{"compound": "Ge2SeS", "space_group": "P21/m", "method": "DFT-r2SCAN", "unit cell volume [Å³]": 185.3, "number of formula units Z": 2, "volume per atom [Å³]": 23.16}
{"compound": "BaCaZn", "space_group": "P4/mmm", "method": "r2SCAN+SOC", "unit cell volume (6 atoms) [Å³]": 220.0}
{"compound": "trigonal MgCuO₂ (magnesium copper oxide)", "space_group": "P3m1", "method": "DFT-PBEsol", "unit cell volume [Å³]": 92.19, "number of formula units Z": 2, "volume per atom [Å³]": 11.52}
{"compound": "tetragonal Ce₂CuO₄ (cerium copper oxide)", "space_group": "I4/mmm", "method": "MACE-MPA-0 (machine-learned potential)", "unit cell volume [Å³]": 188.0, "number of formula units Z": 2, "volume per atom [Å³]": 13.43}